Calculations on As₂CuO₂Y₂Zn in P-4m2 (+1.6% biaxial strain in the (110) plane) with r2SCAN+D3(BJ) yield a cell volume per atom of 17 Å^3/atom. With r2SCAN+U, we obtain for NaNi2(SeO4)2(OH)·H2O in Cm a cell volume per atom of 11 Å^3/atom. Calculations on CrMo₃V₄ in P4/mmm with DFT (r2SCAN) yield a cell volume per atom of 14 Å^3/atom. Calculations on MoNb4N5 in P-6m2 with PET-MAD-S 1.6 (machine-learned potential) yield a cell volume per atom of 11 Å^3/atom. With DFT-PBEsol, we obtain for LaNbO₆Sr₂ in C2/m a cell volume per atom of 15 Å^3/atom. With DFT (r2SCAN), we obtain for CuGaMn₆N₂ in Amm2 a cell volume per atom of 12 Å^3/atom. Calculations on AuBr₆Cu in R-3 with DFT (r2SCAN) yield a cell volume per atom of 27 Å^3/atom. Calculations on TlTaV2O8 in Pnma with DFT (r2SCAN) yield a cell volume per atom of 16 Å^3/atom.